Computed values

Q: What does MACE-MPA-0 (machine-learned potential) give for TaCoNi (Cmcm)?
A: The unit-cell volume (12 atoms) is 157.4 Å³.

Task: estimate the r2SCAN+D3(BJ) result for LaBi2O4Br (P4/mmm).
Answer: unit-cell volume (Z = 1) 145.8 Å³

Q: What does r2SCAN+U give for Li2Cu5Si4O14 (P-1)?
A: The unit-cell volume (25 atoms) is 270.2 Å³ and the volume per atom is 10.81 Å³.

Q: What does DFT-r2SCAN give for CdZnTe2 (P3m1)?
A: The unit-cell volume is 127.5 Å³, the number of formula units Z is 1 and the volume per atom is 31.87 Å³.

Task: estimate the r2SCAN+rVV10 result for Ca3Bi2O (Cmcm).
Answer: unit-cell volume (24 atoms) 631.7 Å³ and volume per atom 26.32 Å³

Q: What does DFT-PBEsol give for ZrTiCoSi2 (I-4m2)?
A: The unit-cell volume (Z = 2) is 150.5 Å³.

Q: What does r2SCAN+rVV10 give for zirconium tungstate (C2/m)?
A: The unit-cell volume (Z = 2) is 314.2 Å³.

Task: estimate the DFT-r2SCAN result for HfZrTi2N2 (Amm2).
Answer: unit-cell volume 167.9 Å³ and number of atoms in the cell 12

Q: What does DFT-PBEsol give for Th2CuAgAs2O2 (P-4m2)?
A: The unit-cell volume is 135.3 Å³ and the number of formula units Z is 1.

Q: What does optB88-vdW give for TlCuSe (P4/nmm) (remark: doubtful: it relaxed to a cell whose proportions differ from the given one's by over 8%)?
A: The unit-cell volume (6 atoms) is 141.0 Å³ and the volume per atom is 23.49 Å³.

Task: estimate the PET-MAD-S 1.6+D3(BJ) (machine-learned potential) result for C20H14N2S6 (P21/c).
Answer: unit-cell volume 968.8 Å³ and number of formula units Z 2

Task: estimate the DFT-r2SCAN result for Au2CuZn (P4/mmm).
Answer: unit-cell volume (Z = 1) 60.12 Å³ and volume per atom 15.03 Å³